Simulation summary

Within r²SCAN, BaPb2BrF5 in P4/nmm is found to have a conventional cell volume (18 atoms) of 345.1 Å³ and a volume per atom of 19.17 Å³.
Within r²SCAN+SOC, HfZrTa2Si2 in Cm is found to have a conventional cell volume of 207.7 Å³, a number of formula units Z of 2 and a volume per atom of 17.31 Å³.
AuAs in P-3m1 was studied in PET-OMat-S (machine-learned potential), where its conventional cell volume (Z = 2) equals 88.83 Å³.
Within r²SCAN+rVV10, KAs4O6Cl in P6/mmm is found to have a conventional cell volume (Z = 1) of 207.6 Å³ and a volume per atom of 17.30 Å³.
Within HISS, Cu2SnO2 in C2/c is found to have a conventional cell volume (Z = 4) of 282.9 Å³.
AuTe2Cl in Cmcm was studied in r²SCAN+rVV10, where its conventional cell volume equals 462.2 Å³ and its number of atoms in the cell equals 16.
Within r²SCAN, Ta2WCN2 in P3m1 is found to have a conventional cell volume (Z = 1) of 64.15 Å³.
Within r²SCAN, Hf3TiN5 in C2/m is found to have a conventional cell volume (Z = 4) of 438.8 Å³ and a volume per atom of 12.19 Å³.
Li4H16As3PC4O12 in P1 was studied in rVV10 (remark: doubtful: the cell isn't fully relaxed), where its conventional cell volume equals 417.8 Å³ and its number of formula units Z equals 1.
IrBiSb in P21/c was studied in r²SCAN, where its conventional cell volume equals 284.9 Å³ and its number of formula units Z equals 4.
Within WC, MnNi in R-3m (remark: not the ground state; doubtful) is found to have a conventional cell volume (hexagonal axes) of 61.82 Å³ and a number of formula units Z of 3.
Within HSE, C15 HfV2 in Fd-3m is found to have a conventional cell volume of 418.1 Å³ and a number of formula units Z of 8.
Within r²SCAN, ZrPd2In in P4/mmm is found to have a conventional cell volume (4 atoms) of 73.78 Å³ and a volume per atom of 18.44 Å³.
defect chalcopyrite CdGa2Te4 in I-4 was studied in AM05, where its conventional cell volume equals 450.9 Å³ and its number of atoms in the cell equals 14.
V2W2C3 in Imm2 was studied in r²SCAN, where its conventional cell volume (14 atoms) equals 149.6 Å³.
Within r²SCAN, CoPt15Zn4 in P4/mmm is found to have a conventional cell volume of 294.0 Å³ and a number of atoms in the cell of 20.
Within GGA-PBEsol, Tl3Sb2AsTe6 in C2/m (remark: doubtful: it relaxed to a cell whose proportions differ from the given one's by over 8%) is found to have a conventional cell volume of 754.5 Å³ and a number of atoms in the cell of 24.
Within PET-MAD-S 1.6 (machine-learned potential), InAl3P4 in Pm is found to have a conventional cell volume of 174.0 Å³ and a number of formula units Z of 1.
Sr3Cu2Be2As4 in P-3m1 was studied in r²SCAN, where its conventional cell volume (11 atoms) equals 232.1 Å³ and its volume per atom equals 21.10 Å³.
Within r²SCAN+rVV10, Ti2NiPtGe2 in P-4m2 is found to have a conventional cell volume (6 atoms) of 96.73 Å³ and a volume per atom of 16.12 Å³.
Within HSE, TlIn2WO3F3 in R3 is found to have a conventional cell volume (hexagonal axes, 30 atoms) of 557.3 Å³ and a volume per atom of 18.58 Å³.
Within r²SCAN, Pd5Ag4 in I4/mmm is found to have a conventional cell volume of 286.4 Å³ and a number of formula units Z of 2.
Within WC, BaCaMg8Y2 in P3m1 is found to have a conventional cell volume (12 atoms) of 325.9 Å³.
Within r²SCAN, Sc4In3N7 in R-3m is found to have a conventional cell volume (hexagonal axes) of 500.0 Å³ and a number of atoms in the cell of 42.